{"formula": "orthorhombic FeAg3", "sg": "Pmm2", "xc": "PBEsol", "cell volume V (Z = 1) [Å³]": 62.25}
{"formula": "trigonal La2IrPtAs2", "sg": "P-3m1", "xc": "r2SCAN", "cell volume (Z = 2) [Å³]": 268.8}
{"formula": "monoclinic Li2FeF5", "sg": "C2/c", "xc": "r²SCAN+U", "volume of the conventional unit cell [Å³]": 334.4, "number of atoms in the cell": 32}
{"formula": "rhombohedral Li2BiNbS6", "sg": "R-3", "xc": "PBEsol", "unit cell volume (hexagonal axes) [Å³]": 615.3, "number of atoms in the cell": 30, "volume per atom [Å³]": 20.51}
{"formula": "rhombohedral CuAg3O2", "sg": "R-3m", "xc": "PBE", "unit cell volume (hexagonal axes) [Å³]": 309.9, "number of formula units Z": 3}
{"formula": "WCrO6", "sg": "Cmm2", "xc": "PBE", "cell volume V [Å³]": 436.0, "number of atoms in the cell": 32}
{"formula": "tetragonal LaRuIrAs2", "sg": "I-4m2", "xc": "HISS", "unit cell volume [Å³]": 189.5, "number of formula units Z": 2, "volume per atom [Å³]": 18.95}
{"formula": "monoclinic TlAg(NO2)2", "sg": "C2/m", "xc": "r2SCAN", "conventional cell volume [Å³]": 253.8, "number of formula units Z": 2, "volume per atom [Å³]": 15.86}
{"formula": "Ca2ScSbO6", "sg": "Fm-3m", "xc": "HSE06", "unit cell volume [Å³]": 507.7, "number of formula units Z": 4, "volume per atom [Å³]": 12.69}
{"formula": "tetragonal ZrSiO4", "sg": "I41/amd", "xc": "PET-OMAD-S (machine-learned potential)", "volume of the conventional unit cell (Z = 4) [Å³]": 261.7, "volume per atom [Å³]": 10.90}
{"formula": "MgAg5", "sg": "P-62m", "xc": "OFR2", "volume of the conventional unit cell [Å³]": 101.5, "number of atoms in the cell": 6}
{"formula": "Hg2Te2Se3S", "sg": "Cm", "xc": "rVV10", "unit cell volume [Å³]": 449.8, "number of formula units Z": 2}
{"formula": "galena (PbS)", "sg": "Fm-3m", "xc": "MS2", "unit-cell volume (Z = 4) [Å³]": 208.2}
{"formula": "rhombohedral ScZrN2", "sg": "R-3m", "xc": "r2SCAN", "conventional cell volume (hexagonal axes, Z = 3) [Å³]": 140.4}
{"formula": "monoclinic RuCu5", "sg": "Pm", "xc": "PBEsol", "cell volume [Å³]": 70.73, "number of formula units Z": 1, "volume per atom [Å³]": 11.79}
{"formula": "tetragonal GaAl4N5", "sg": "I4/m", "xc": "MS0", "unit cell volume [Å³]": 168.9, "number of formula units Z": 2, "volume per atom [Å³]": 8.446}
{"formula": "CaY3", "sg": "Pm-3m", "xc": "r²SCAN+rVV10", "volume of the conventional unit cell (Z = 1) [Å³]": 141.0, "volume per atom [Å³]": 35.26}
{"formula": "Co3Cu2", "sg": "Immm", "xc": "MEAM (force field)", "cell volume (10 atoms) [Å³]": 115.7, "volume per atom [Å³]": 11.57}
{"formula": "wurtzite-stannite Cu2HgGeS4", "xc": "r2SCAN", "conventional cell volume (Z = 2) [Å³]": 318.6}
{"formula": "rhombohedral VMoMnFeAl", "sg": "R3m", "xc": "r2SCAN", "cell volume V (hexagonal axes) [Å³]": 205.7, "number of formula units Z": 3, "volume per atom [Å³]": 13.71}
{"formula": "Co2CrSi", "sg": "I4/mmm", "xc": "PBE", "cell volume V [Å³]": 88.32, "number of atoms in the cell": 8}
{"formula": "LuRu", "sg": "Pm-3m", "xc": "OFR2", "volume of the unit cell [Å³]": 35.81, "number of formula units Z": 1, "volume per atom [Å³]": 17.91}
{"formula": "orthorhombic Ti5Te", "sg": "Cmmm", "xc": "SG4", "volume of the unit cell (12 atoms) [Å³]": 205.1, "volume per atom [Å³]": 17.09}
{"formula": "orthorhombic Ag3Pd3Sn2", "sg": "Pmm2", "xc": "AM05", "unit cell volume (Z = 1) [Å³]": 134.9}
{"formula": "tetragonal TiMo5Al2", "sg": "P-4m2", "xc": "EAM (force field)", "unit cell volume [Å³]": 133.4, "number of formula units Z": 1, "volume per atom [Å³]": 16.68}
{"formula": "cubic Fe3Ni24Ge5", "sg": "Pm-3m", "xc": "r2SCAN", "volume of the unit cell (Z = 1) [Å³]": 351.7}
{"formula": "tetragonal AuPd", "sg": "I41/amd", "xc": "MACE-MPA-0 (machine-learned potential)", "volume of the unit cell (Z = 4) [Å³]": 133.7}
{"formula": "BiSbAs", "sg": "P-3m1", "xc": "r²SCAN+rVV10", "volume of the conventional unit cell (6 atoms) [Å³]": 174.9, "volume per atom [Å³]": 29.15}
{"formula": "orthorhombic Ga2AlSb3", "sg": "C2221", "xc": "PBEsol", "volume of the conventional unit cell (24 atoms) [Å³]": 690.0}
{"formula": "cubic V6RhNi", "sg": "Pm-3", "xc": "SCAN+rVV10", "unit cell volume [Å³]": 101.9, "number of atoms in the cell": 8}
{"formula": "orthorhombic SrCa2SiCl2", "sg": "Immm", "xc": "PET-OMat-S (machine-learned potential)", "unit-cell volume [Å³]": 343.2, "number of formula units Z": 2, "volume per atom [Å³]": 28.60}
{"formula": "monoclinic BaSrCdLaTe4", "sg": "P2/m", "xc": "r2SCAN", "conventional cell volume [Å³]": 291.3, "number of formula units Z": 1}